Simulation summary

| Crystal | Space group | Method | Result |
|---|---|---|---|
| C7H11KO9S | P-1 | r²SCAN+rVV10 | average K Bader charge 0.89 e; average H Bader charge 0.48 e; average C Bader charge 0.30 e; average O Bader charge -1.30 e; average S Bader charge 3.37 e |
| Mn2HoSi2 | I4/mmm | DFT (r2SCAN) | average Ho Bader charge 1.59 e; average Mn Bader charge 0.13 e; average Si Bader charge -0.93 e |
| V4MgS8 | R-3m | DFT (r2SCAN) | average Mg Bader charge 1.71 e; average V Bader charge 1.57 e; average S Bader charge -1.00 e |
| LaNi4Al6 | P-6m2 | DFT (r2SCAN) | average La Bader charge 1.40 e; average Ni Bader charge -2.49 e; average Al Bader charge 1.43 e |
| PdLiCl4 | P-1 | r²SCAN+rVV10 | average Li Bader charge 0.91 e; average Pd Bader charge 0.95 e; average Cl Bader charge -0.46 e |
| C14H10F3NO | P-1 | r²SCAN+rVV10 | average C Bader charge 0.24 e; average H Bader charge 0.12 e; average O Bader charge -1.24 e; average N Bader charge -1.32 e; average F Bader charge -0.68 e |
| V2WSi6 | C222 | DFT (r2SCAN) | average V Bader charge 0.91 e; average W Bader charge 0.11 e; average Si Bader charge -0.32 e |
| InCmCl6 | C2 | r²SCAN+rVV10 | average In Bader charge 1.74 e; average Bader charge of Cm 2.07 e; average Cl Bader charge -0.64 e |